Calculations on monoclinic sodium (Na) (space group C2/m, #12) with PW91 yield a unit cell volume (6 atoms) of 219.4 Å³ and a volume per atom of 36.57 Å³.
With r²SCAN, we obtain for tetragonal Y3ZnN (yttrium zinc nitride) (space group P4/mmm, #123) a unit cell volume of 104.7 Å³ and a number of formula units Z of 1.
Calculations on tetragonal LaZn3Al intermetallic (space group I4mm, #107) with GAM yield a volume of the unit cell of 202.5 Å³ and a number of atoms in the cell of 10.
Calculations on TaW2 (space group Fmmm) with r²SCAN yield a volume of the unit cell (Z = 4) of 197.6 Å³.
Calculations on orthorhombic Hf4Sn2SiGeO16 (space group Pmmm, #47) with PET-OMat-S (machine-learned potential) yield a volume of the unit cell of 281.1 Å³, a number of atoms in the cell of 24 and a volume per atom of 11.71 Å³.
With r²SCAN, we obtain for GeSe2O6 (space group P21/c) a conventional cell volume of 254.8 Å³ and a number of atoms in the cell of 18.
With GGA-PBEsol, we obtain for hexagonal La3Zn4Si2 (lanthanum zinc silicide) (space group P-62m, #189) a unit cell volume of 190.3 Å³, a number of atoms in the cell of 9 and a volume per atom of 21.14 Å³.
Calculations on triclinic In8Ge7O24(CO4) (space group P1, #1) with revTPSS yield a unit cell volume (Z = 1) of 559.2 Å³ and a volume per atom of 12.71 Å³.
Calculations on Ga4AlAsP2Sb2 (space group Cm) with GGA-PBE yield a cell volume V of 495.2 Å³ and a number of formula units Z of 2.
With r2SCAN+rVV10, we obtain for tetragonal Hf3Te2 (hafnium telluride) (space group I4/mmm, #139) a cell volume V of 247.6 Å³ and a number of atoms in the cell of 10.
Calculations on Sn4GeSi3 (space group Amm2) with GFN1-xTB (tight binding) yield a unit-cell volume of 439.3 Å³, a number of atoms in the cell of 16 and a volume per atom of 27.46 Å³.
Calculations on rhombohedral CsScO2 (cesium scandium oxide) (space group R-3m, #166) with GGA-PBEsol yield a unit cell volume (hexagonal axes) of 188.2 Å³, a number of formula units Z of 3 and a volume per atom of 15.68 Å³.
Calculations on orthorhombic WMnP (tungsten manganese phosphide) (space group Pnma, #62) with r²SCAN yield a volume of the unit cell of 151.0 Å³, a number of atoms in the cell of 12 and a volume per atom of 12.58 Å³.
With r2SCAN+rVV10, we obtain for tetragonal Zn3BeTe4 (zinc beryllium telluride) (space group I-42m, #121) a unit-cell volume (Z = 2) of 425.1 Å³.
With r2SCAN+rVV10, we obtain for monoclinic Y8As4S3 (space group C2/m, #12) a unit cell volume of 721.5 Å³, a number of atoms in the cell of 30 and a volume per atom of 24.05 Å³.
Calculations on tetragonal CaMg2Ag3 intermetallic (space group P4/mmm, #123) with HSE yield a cell volume of 125.4 Å³ and a number of formula units Z of 1.